Computed values

Hf4C2PS in P-6m2 by r²SCAN => bulk modulus B0 187 GPa
Mn6WO12 in R-3 by r²SCAN => bulk modulus B0 176 GPa
Ba4HfS6 in R-3c by r2SCAN+rVV10 => bulk modulus B0 50 GPa
RaTiF6 in F-43m by GGA-PBEsol => bulk modulus B0 27 GPa
Mg4W3Mo2N10H2 in P63/mmc by r2SCAN+rVV10 => bulk modulus B0 181 GPa
YPd5S in P4/mmm by r²SCAN => bulk modulus B0 139 GPa
LiLa4NiO8 in Cmmm by r2SCAN+U => bulk modulus B0 148 GPa